DFT results

Task: estimate the r2SCAN+rVV10 result for a film of zinc(0001) on rock salt-type titanium nitride (110).
Answer: interfacial cleavage energy 2.22 J/m2, work of adhesion (capped at twice the metal surface energy) 1.15 J/m2, contact angle 0 ° and separation between the metal and substrate slabs 2.24 Å